Computed values

Formula	Space group	System	Method	Remark	Result
Mg2GeS4	Pnma	Mg-site vacancy (V(Mg)), Wyckoff 4c, x = 0.23, y = 0.25, z = 0.5, in the chemical potential limit that most favors the defect	r2SCAN with HSE06 band edges	further charges may be stable	formation energy (charge +2, Fermi level at VBM) 0.80 eV; formation energy (charge 0, Fermi level at VBM) 2.23 eV; formation energy (charge -1, Fermi level at VBM) 3.50 eV; formation energy (charge -2, Fermi level at VBM) 4.84 eV
SrCa2Te3	Immm	Ca-site vacancy (V(Ca))	r2SCAN+rVV10 with HSE06 band edges	-	double acceptor level (−1/−2) above Ev 0.56 eV; double acceptor level (−1/−2) below Ec 1.77 eV
KMn2O(HPO4)(PO4)	P21/m	-	r2SCAN+U shifted to the HSE06 gap	-	refractive index for 589 nm light polarised parallel to the b-axis 1.78; principal refractive index at 589 nm (axis close to the bc-plane normal) 1.84; refractive index at 589 nm at 4° to the c axis 1.88
MgIr2Cu	C2/m	-	r²SCAN	-	reflectance (λ = 450 nm) 61 %; reflectance (λ = 550 nm) 58 %; reflectance (λ = 633 nm) 63 %; reflectance (λ = 650 nm) 63 %
SnBr2I2	C2/c	P = 4.5 GPa	LDA	-	softest optical mode frequency at q = 0 (negative if unstable) 33.65 cm^-1
C14H14Cl2N4Pb(001) surface	P2/c	terminated by Cl (out of CCl) over H, Pb, C, NH, CCl and H, from the bulk band edges	HSE06	-	surface ionisation energy 6.8 eV
VCr7	I4/mmm	-	r²SCAN	-	single-crystal elastic constant C11 249 GPa; single-crystal elastic constant C12 72.7 GPa; single-crystal elastic constant C13 27.4 GPa; single-crystal elastic constant C33 295 GPa; single-crystal elastic constant C44 82.9 GPa; single-crystal elastic constant C66 136 GPa
VRuBe4	F-43m	-	r²SCAN	-	bulk modulus 200 GPa
Y3CuGeSe7	P63	-	r²SCAN	-	static dielectric constant 16
Cs4AuLiAs2	C2/m	-	PBEsol+D3(BJ)	doubtful	hole effective mass mh* harmonically averaged over directions 0.911 mₑ
YBiO3	R3c	for T = 300 K	r²SCAN	-	frequency at which the normalised accumulated lattice thermal conductivity reaches 50% 41 cm^-1; frequency at which the normalised accumulated lattice thermal conductivity reaches 90% 164 cm^-1
HfAsSe	Immm	-	r²SCAN	-	formation energy from the elements -1.2 eV per atom
BaLa2O4(01-15) surface	R-3m	-	r2SCAN+U	-	surface ionisation energy 4.4 eV
RbAu	P-43n	-	HSE06	-	computed electronic band gap 1.6 eV
TiNb6Pt	Amm2	-	r²SCAN	-	reflectance (λ = 450 nm) 57 %; reflectance (λ = 550 nm) 64 %; reflectance (λ = 633 nm) 68 %; reflectance (λ = 650 nm) 69 %
Cs2NdSmSe4	P2/m	-	r2SCAN+rVV10 shifted to the HSE06 gap	-	RI (λ = 589 nm, ⊥ ab plane) 2.37; refractive index for 589 nm light polarised parallel to the b-axis 2.50; real part of the refractive index for E ∥ a at 589 nm 2.50
InAlCl4(210) surface	Pnma	terminated by Cl over Cl and Cl, from the bulk band edges	r2SCAN+rVV10	-	surface ionisation energy 7.1 eV
NaIn3S5	Pbam	-	r²SCAN	-	theoretical density 4.52 g/cm^3; energy relative to competing phases 3 meV/atom; E_coh per atom 3.47 eV per atom
MgPtGa	P63/mmc	-	r²SCAN	-	theoretical density 9.92 g/cm^3; E_coh per atom 4.14 eV per atom; N(EF) 0.29 per eV per atom
RbKCrS3	C2/c	-	r2SCAN+rVV10	-	Bader partial charge averaged over Rb sites 0.82 e; Bader partial charge averaged over K sites 0.81 e; Bader partial charge averaged over Cr sites 1.43 e; Bader partial charge averaged over S sites -1.02 e
HfZrO4	Pc	La–Ta defect pair (La(Hf)–Ta(Hf)), compositionally ordered alloy	r²SCAN	some electrons of La_Hf–Ta_Hf(-3) may be the host's own	triple acceptor level (−2/−3) above Ev 4.43 eV
UO2(SeO3)	P21/m	electron carriers	r2SCAN + spin-orbit coupling	The electrons are so heavy that they may hop rather than move in bands, which the calculation assumes	maximum power factor divided by relaxation time at 300 K 3.4 ×10¹⁰ W/(m K² s); maximum power factor divided by relaxation time at 600 K 2.5 ×10¹⁰ W/(m K² s); maximum power factor divided by relaxation time at 900 K 2.0 ×10¹⁰ W/(m K² s)
Ca2N2S	C2/c	-	r²SCAN	-	first moment of the normalized calcium partial phonon density of states 185 cm^-1; first moment of the normalized nitrogen partial phonon density of states 450 cm^-1; first moment of the normalized sulfur partial phonon density of states 223 cm^-1
HfZrGa2	I41md	-	r²SCAN	-	Hf 5d partial density of states at the Fermi level per eV per Hf atom 0.71; Zr 4d partial density of states at the Fermi level per eV per Zr atom 0.76; Ga 4s partial density of states at the Fermi level per eV per Ga atom 0.003; Ga 4p partial density of states at the Fermi level per eV per Ga atom 0.095
P63mc CdS(11-20) on P-4m2 AlInAs2(100) [zincblende (110)]	-	-	r2SCAN+rVV10	-	work of separation per unit area 0.85 J m⁻²; closest atomic contact across the interface 2.22 Å; interface dipole potential -0.14 eV
Na2Cu4S3	C2/m	Zn-for-Cu substitution (Zn(Cu)), 4i site, fractional coordinates 0.09, 0, 0.01, growth regime where this defect forms most readily	r2SCAN with HSE06 band edges	further charges may be stable	formation energy (EF = Eg/2) 1.16 eV
K2AgSb3O9	Pn-3	Sr-for-Ag substitution (Sr(Ag)), growth conditions giving the lowest defect formation energy	r2SCAN with HSE06 band edges	-	formation energy (charge +1, Fermi level at VBM) -0.71 eV; formation energy (charge 0, Fermi level at VBM) 2.15 eV
Li3Pm2SmS6	C2/m	-	r²SCAN	4f levels left out	convex hull distance ΔE_hull 3 meV/atom; theoretical density 4.17 g/cm^3
CuInTe2	I-42d	Cu(2p) photoemission peak, reference: copper, in space group 225	r²SCAN	-	electron binding energy with the valence band edge Ev taken as zero 932.67 eV; core-level shift -0.03 eV; initial-state shift -0.93 eV; screening contribution to the core-level shift 0.89 eV
Fe2VO5	C2/c	-	HSE06	-	mean AM spin splitting at the HSE06 level 0.281 eV
ErZnGa	P63mc	-	r²SCAN	-	average Bader volume per Er atom 16.6 Å³; average Bader volume per Zn atom 18.9 Å³; average Bader volume per Ga atom 22.4 Å³
C14H8N2O2	P21/c	-	r2SCAN+rVV10	-	modulus of rigidity (G) 6.1 GPa; Young's modulus 15.7 GPa; Poisson ratio (ν) 0.29; theoretical density 1.55 g/cm^3; bulk modulus of elasticity 12.3 GPa; AU 3.5